Computed values

At the r²SCAN+rVV10 level, Zr<sub>5</sub>Se<sub>8</sub> (Cm) shows a ρλ product along the least favorable axis of 968 ×10⁻¹⁶ Ω m². At the PBEsol level, Ba<sub>4</sub>SSe<sub>3</sub> (R-3m) shows an elastic-constant Debye temperature T<sub>D</sub> of 221.7 K. At the MACE-MPA-0 (machine-learned potential) level, La<sub>3</sub>Mg<sub>4</sub>Lu (P4/mmm) (+0.75% (001) biaxial strain) shows a strain energy per atom of 0.476 meV per atom and a direction-averaged in-plane stress σ<sub>ip</sub> (positive for tension) of 0.346 GPa. At the HISS+SOC level, In4SiS3 (P2/c) shows a mean density of states in a window of roughly ±0.4 eV centred on E<sub>F</sub> of 0.196 states/eV per atom.